DFT results

LuNiAl₂ [Cmcm] was studied in DFT-r2SCAN, where its constant-volume heat capacity (Cv, 50 K) equals 20.8 J/(mol K), its constant-volume heat capacity (Cv, 100 K) equals 51.6 J/(mol K), its constant-volume heat capacity (Cv, 200 K) equals 81.2 J/(mol K), its constant-volume heat capacity (Cv, 298 K) equals 90.4 J/(mol K), its constant-volume heat capacity (Cv, 600 K) equals 97.2 J/(mol K) and its constant-volume heat capacity (Cv, 1000 K) equals 98.8 J/(mol K). YHfIn₆ [P4/mmm] was studied in DFT-r2SCAN, where its energy above the convex hull equals 39 meV/atom, its cohesion energy equals 3.44 eV atom⁻¹, its density of states at the Fermi energy equals 0.31 per eV per atom, its unrenormalized Sommerfeld coefficient γ0 equals 5.92 mJ/(mol K²), its mass per unit volume equals 8.51 g cm⁻³ and its ΔEf with SOC equals -0.339 eV atom⁻¹. FeNi₂Rh [P4/mmm] was studied in DFT-r2SCAN, where its energy above the convex hull equals 0.0 meV/atom, its cohesion energy equals 4.99 eV atom⁻¹, its density of states at the Fermi energy equals 0.42 per eV per atom, its unrenormalized Sommerfeld coefficient γ0 equals 4.00 mJ/(mol K²) and its mass per unit volume equals 9.65 g cm⁻³. Within DFT-PBEsol, Ruddlesden–Popper Sr₃Ti₂O₇ [I4/mmm] is found to have a lowest optical-branch frequency at the BZ center (negative for an imaginary mode) of 83.93 cm^-1, a directionally averaged linear coefficient of thermal expansion (CTE) at 300 K of 11.99 ppm/K, an in-plane (⊥ c) coefficient of linear thermal expansion at 300 K of 13.23 ppm/K, an αc at 300 K of 9.529 ppm/K, a Grüneisen parameter at 300 K of 2.062 and an isobaric heat capacity Cp at T = 300 K of 251.0 J/(mol K).